| Formula | Space group | Theory | Unit-cell volume [Å³] | Number of atoms in the cell |
|---|---|---|---|---|
| SnAu$_{3}$ | Pmmn | r²SCAN | 153.1 | 8 |